Task: estimate the DFT (r2SCAN) result for tetragonal Y2Rh5CuB2 (yttrium rhodium copper boride) (space group P4/mbm).
Answer: formation energy from the elements -0.7 eV/atom

Task: estimate the r²SCAN+rVV10 result for monoclinic CuZnAlTe3 (copper zinc aluminum telluride) (space group Cm).
Answer: formation energy from the elements -0.4 eV/atom

Q: What does revTPSS give for KAlSiO4 (space group I-4)?
A: The formation energy from the elements is -2.8 eV/atom.
In the lab, KAlSiO4 (kalsilite, P63) shows a formation enthalpy of -2111.8 kJ/mol (298 K).

Q: What does RPA@r²SCAN give for rhombohedral HfSeCl2 (space group R3m)?
A: The formation energy from the elements is -1.1 eV/atom.

Q: What does MACE-MPA-0 (machine-learned potential) give for Hf4SSe7 (space group P3m1) (remark: doubtful: it includes the strain energy of another functional's geometry)?
A: The formation energy from the elements is -1.4 eV/atom.

Q: What does DFT (r2SCAN) give for tetragonal ordered CuI0.5Cl0.5 (space group I-42d)?
A: The formation energy from the elements is -0.4 eV/atom.

Task: estimate the PET-OMat-S (machine-learned potential) result for orthorhombic Ti5Ge (titanium germanide) (space group Cmmm).
Answer: formation energy from the elements -0.3 eV/atom

Q: What does DFT (r2SCAN) give for tetragonal Pt2ZnAl intermetallic (space group I4/mmm)?
A: The formation energy from the elements is -0.8 eV/atom.